Simulation summary

Q: What does r2SCAN+rVV10 give for Ba<sub>6</sub>Te<sub>3</sub>SeBr<sub>2</sub> in C2/m?
A: The states at the Fermi level is 0.35 per eV per atom.

Q: What does r²SCAN give for Y<sub>2</sub>IrSe in R-3m?
A: The states at the Fermi level is 0.58 per eV per atom.

Q: What does r²SCAN give for Au<sub>14</sub>GeSb in Amm2?
A: The states at the Fermi level is 0.25 per eV per atom.

Q: What does r²SCAN give for Fe<sub>3</sub>PdSb<sub>8</sub> in P2/m?
A: The states at the Fermi level is 0.18 per eV per atom.

Q: What does r²SCAN give for Li6Eu5Sn9 in Cmcm?
A: The states at the Fermi level is 0.34 per eV per atom.

Task: estimate the r²SCAN result for YbTaRu<sub>2</sub> in P4/mmm.
Answer: states at the Fermi level 1.10 per eV per atom

Q: What does r2SCAN+rVV10 give for Ni2RhSe6 in C2/m?
A: The states at the Fermi level is 0.24 per eV per atom.

Task: estimate the r²SCAN result for CeGa<sub>6</sub> in P4/nbm.
Answer: states at the Fermi level 0.17 per eV per atom

Task: estimate the r²SCAN result for La2NiZrS5 in Cmc21.
Answer: states at the Fermi level 0.057 per eV per atom

Q: What does r²SCAN give for Ba<sub>2</sub>IrAgZn<sub>6</sub> in Fm-3m?
A: The states at the Fermi level is 0.34 per eV per atom.

Q: What does r²SCAN give for Sr<sub>3</sub>Pd<sub>2</sub>Sn<sub>3</sub> in C2/m?
A: The states at the Fermi level is 0.51 per eV per atom.

Q: What does r²SCAN give for YCo<sub>3</sub>Zn<sub>2</sub> in P6/mmm?
A: The states at the Fermi level is 0.34 per eV per atom.

Task: estimate the r2SCAN+rVV10 result for Rb2SnI5 in Cm.
Answer: states at the Fermi level 0.21 per eV per atom

Task: estimate the r2SCAN+rVV10 result for NiTe in R-3m.
Answer: states at the Fermi level 0.68 per eV per atom

Task: estimate the r²SCAN result for Ca3LaZn4 in P4/mmm.
Answer: states at the Fermi level 0.52 per eV per atom

Q: What does r²SCAN give for MgPd<sub>4</sub>Pt in Cmmm?
A: The states at the Fermi level is 1.06 per eV per atom.